Calculated properties

rhombohedral Ga4AuPd3 [R3] by r2SCAN -> Fermi-level density of states g(EF) in the presence of SOC 0.18 per eV per atom
tetragonal HgLuYO2 [I4mm] by MACE-MPA-0 (machine-learned potential) (remark: doubtful: it relaxed to a cell whose proportions differ from the given one's by over 8%) -> formation enthalpy -2.61 eV atom⁻¹
rhombohedral AgIO3 (silver iodate) [R3m] by r2SCAN+D4 -> static dielectric constant ε0 11.9
monoclinic Y3S4 [C2/m] by r2SCAN -> ratio of absorption cross-section to particle volume for a small sphere suspended in water at wavelengths of 400 to 700 nm 3.5 μm²/μm³, ratio of absorption cross-section to particle volume for a small sphere suspended in water at wavelengths of 700 to 1350 nm 23 μm²/μm³
half-Heusler RhZrSb by r2SCAN + SOC (remark: The undoped crystal's own electrons and holes change the coefficient by 10 μV/K or more up to 10¹⁸ per cm³ at 900 K, and the second set's often at heavier doping and lower temperature too. Those values hang on the gap, and on giving electrons and holes the same relaxation time. HSE06 gives these bands a gap of 1.49 eV) -> undoped Seebeck coefficient at 600 K 361 μV K⁻¹, undoped Seebeck coefficient at 900 K 193 μV K⁻¹
monoclinic SnLi2Br4 [C2/m] by r2SCAN+rVV10 shifted to the HSE06 gap -> refractive index extrapolated to infinite wavelength 2.07, electronic contribution to the dielectric constant 4.29, real part of the complex refractive index at 589 nm 2.18, zero-frequency electronic birefringence Δn(0) 0.092, optical birefringence at 589 nm 0.111, Abbe number Vd 13
orthorhombic HgCd2Te3 [Cmc21] by r2SCAN -> Debye temperature (elastic) 149.5 K
amorphous SiO2/largely crystalline HfO2 with a mixed oxide layer of 75% Ta and 25% Al by r2SCAN (remark: a learned potential made the glass) -> Vth change 0.017 V, added thickness 2.984 Å, formation energy per cation from the crystalline oxide 0.261 eV
Y2GeNbN5 [Cmc21], holes by r2SCAN + SOC (remark: The undoped crystal's own electrons and holes change the coefficient by 10 μV/K or more up to 10¹⁸ per cm³ at 600 K and up to 10¹⁹ at 900 K, and the second set's often at heavier doping and lower temperature too. Those values, of which some even have their sign reversed, hang on the gap, and on giving electrons and holes the same relaxation time. r2SCAN usually makes a gap too narrow. HSE06 gives these bands a gap of 1.09 eV) -> 300 K Seebeck coefficient when doped to 1e+18 carriers per cubic centimeter 483 μV K⁻¹, 300 K Seebeck coefficient when doped to 1e+19 carriers per cubic centimeter 288 μV K⁻¹, 300 K Seebeck coefficient when doped to 1e+20 carriers per cubic centimeter 122 μV K⁻¹, 300 K Seebeck coefficient when doped to 1e+21 carriers per cubic centimeter 52 μV K⁻¹
Ni2AgS4 [Fd-3m] by SevenNet-0 (machine-learned potential) (remark: without LO-TO splitting) -> top zone-centre optical mode 454 1/cm
rhombohedral InMg2SbO6 [R3], (11-20) face, terminated by O over O, O and Mg2InSb, from the bulk band edges by HSE06 -> CBM depth below vacuum 4.72 eV
cubic Ni12Fe3Nb [Im-3m] by r2SCAN -> modulus of rigidity (G) 99 GPa, Young modulus 259 GPa